First-principles data

VMoAs2 (Pmc21) was studied in r2SCAN, where its density equals 7.71 g/cm³, its decomposition energy ΔEd (compound minus competing phases) equals 36 meV atom⁻¹, its crystal binding energy relative to isolated atoms equals 4.46 eV/atom and its N(EF) equals 0.37 per eV per atom.